compound; space group; system; method; remark; result
Hf2CS; R3m, No. 160; substitutional N on the S site (N_S), x_N = 6.25%; HSEsol; -; electronic density of states near the Fermi level (within about 0.4 eV) 0.072 states/eV per atom
Ag7Cu2; C2/m; -; vdW-DF2; -; electronic density of states near the Fermi level (within about 0.4 eV) 0.275 states/eV per atom
TiMoN2; P312; -; r2SCAN-L; -; electronic density of states near the Fermi level (within about 0.4 eV) 0.354 states/eV per atom
ZrTi3Ag2Cu2; I4mm, No. 107; -; DFT-PBEsol; -; "electronic density of states near the Fermi level (within about 0.4 eV) 0.614 states/eV per atom; Hill-averaged shear modulus GH 56.15 GPa; Hill-averaged Young's modulus 147.8 GPa; maximum zone-centre phonon frequency ω_max of the modelled cell 284.8 cm⁻¹; Ti2AgCu–Zr2AgCu mixing energy (P4mm endmembers as reference) 18.20 meV/atom; Poisson's ratio (Hill) 0.316"
Mg5MnPt6; Immm, No. 71; -; v2-sregTM; not the ground state; "electronic density of states near the Fermi level (within about 0.4 eV) 0.254 states/eV per atom; spin polarization near the Fermi level -6.92 %; largest on-site spin moment 3.907 μ_B"
Ti2Mo6CN3; C2, No. 5; neutral missing N atom (v_N) (next to 6 Mo), 36 atoms/cell; r2SCAN+SOC; -; electronic density of states near the Fermi level (within about 0.4 eV) 0.486 states/eV per atom
ZrTiPd; P4/mmm, No. 123; neutral missing Ti atom (v_Ti), 54 atoms/cell; DFT (r2SCAN); -; electronic density of states near the Fermi level (within about 0.4 eV) 0.797 states/eV per atom
LuGeTe4; Cmc2_1, No. 36; pressure: 1.5 GPa; vdW-DF-cx; -; electronic density of states near the Fermi level (within about 0.4 eV) 0.404 states/eV per atom
NaCl-type InAs; -; substitutional Si on the As site (Si_As), x_Si = 3.7%; TASK; -; electronic density of states near the Fermi level (within about 0.4 eV) 0.458 states/eV per atom
ScMnGe; P-62m, No. 189; -; hybrid DFT (HSE06); -; "electronic density of states near the Fermi level (within about 0.4 eV) 0.336 states/eV per atom; spin polarization near the Fermi level -63.97 %; largest on-site spin moment 4.185 μ_B"
CoSi2; I4/mcm, No. 140; -; DFT (LDA); -; electronic density of states near the Fermi level (within about 0.4 eV) 0.352 states/eV per atom
Sr3RuFe2O9; P-3m1, No. 164; -; r2SCAN+rVV10; -; "electronic density of states near the Fermi level (within about 0.4 eV) 0.178 states/eV per atom; spin polarization near the Fermi level 2.12 %; largest on-site spin moment 3.523 μ_B"
Sc8GaB18; R-3m, No. 166; widely separated impurity pair; DFT (r2SCAN); -; "electronic density of states near the Fermi level (within about 0.4 eV) 0.252 states/eV per atom; pair association energy (negative favors association) 0.151 eV"
CaRhGeN; P4/nmm, No. 129; -; DFT (r2SCAN); -; electronic density of states near the Fermi level (within about 0.4 eV) 0.220 states/eV per atom
Cu2HgSnSe2Te2; C2, No. 5; -; DFT (LDA); -; electronic density of states near the Fermi level (within about 0.4 eV) 0.161 states/eV per atom
AgSnBi; R-3m, No. 166; neutral missing Sn atom (v_Sn), 24 atoms/cell; DFT (r2SCAN); -; electronic density of states near the Fermi level (within about 0.4 eV) 0.273 states/eV per atom